Crystal & Symmetry & Theory & Theoretical blueshift of the absorption onset from the bandgap [eV] & E_onset (direct absorption, α = 10/μm) [eV] & Direct-transition absorption coefficient α(589 nm) [per μm] & Ideal solar cell efficiency for a 0.5 μm thick absorber with direct absorption only [%] \\
\hline
BaAgAuS2 & Cmme & r2SCAN shifted to the HSE06 gap & 0.73 & 2.93 & 0.77 & 19.6 \\
Na2PH & Cmcm & r2SCAN shifted to the HSE06 gap & 0.02 & 3.10 & 0.00 & 17.8 \\
IrTe6I3 & R-3c & r2SCAN+rVV10 shifted to the HSE06 gap & 0.00 & 1.61 & 33 & 32.9 \\
K2TlInTe4 & I-42m & r2SCAN+rVV10 shifted to the HSE06 gap & 0.84 & 2.13 & 8.0 & 12.4 \\
Ac3Cu2RhO9 & C2/m & r2SCAN shifted to the HSE06 gap & 0.03 & 1.28 & 61 & 32.2 \\
Tl3Bi2SbTe6 & C2/m & r2SCAN+rVV10 shifted to the HSE06 gap & 0.44 & 1.36 & 95 & 12.2 \\
CaSnO2S & P4mm & r2SCAN shifted to the HSE06 gap & 0.56 & 4.29 & 0.81 & 15.5 \\
TaNb3Se8 & Pm & r2SCAN+rVV10 shifted to the HSE06 gap & 0.09 & 0.76 & 11 & 18.9 \\
Sn3TeS8 & R-3m & r2SCAN+rVV10 shifted to the HSE06 gap & 0.92 & 1.91 & 16 & 10.4 \\
Tl3Ce3ZrSe8 & R-3m & r2SCAN+rVV10 shifted to the HSE06 gap & 0.39 & 3.12 & 0.80 & 17.1 \\
Fe(C4H4N8)(SCN)2·2H2O & P-1 & r2SCAN+rVV10 shifted to the HSE06 gap & 0.07 & 1.92 & 35 & 14.0 \\
Sr2Ru3O10 & P-1 & r2SCAN shifted to the HSE06 gap & 0.22 & 1.84 & 17 & 24.8 \\
Ca3InN3 & Cmcm & r2SCAN shifted to the HSE06 gap & 0.05 & 2.00 & 12 & 27.5 \\
Fe3(P2O7)2 & P1 & r2SCAN+U shifted to the HSE06 gap & 0.06 & 3.53 & 1.1 & 12.4 \\
RuTa2O7F & Cmmm & r2SCAN shifted to the HSE06 gap & 0.68 & 2.57 & 0.68 & 13.4 \\
Nb2Co2AlSb & I-42d & r2SCAN shifted to the HSE06 gap & 0.28 & 1.92 & 18 & 26.6 \\
Li2PdF5 & Cmcm & r2SCAN shifted to the HSE06 gap & 0.17 & 3.07 & 0.00 & 4.3 \\
Bi6SiTe10 & R-3m & r2SCAN+rVV10 shifted to the HSE06 gap & 0.13 & 1.24 & 98 & 26.8 \\
CuNb3O8 & P2_1/c & r2SCAN shifted to the HSE06 gap & 0.09 & 1.95 & 24 & 24.2 \\
Bi2Sn2Te2S3 & P-3m1 & r2SCAN+rVV10 shifted to the HSE06 gap & 0.48 & 1.41 & 54 & 8.4 \\
CsCeAgSe3 & P21/m & r2SCAN+rVV10 shifted to the HSE06 gap & 0.08 & 1.97 & 9.6 & 28.3 \\
GaAlTeS & P3m1 & r2SCAN+rVV10 shifted to the HSE06 gap & 0.34 & 2.87 & 1.6 & 19.9 \\
Hg4SiS6 & Cc & r2SCAN shifted to the HSE06 gap & 0.08 & 2.58 & 7.2 & 30.6 \\
Pt3P2S8 & P-3m1 & r2SCAN shifted to the HSE06 gap + SOC & 0.36 & 3.30 & 0.00 & 6.4 \\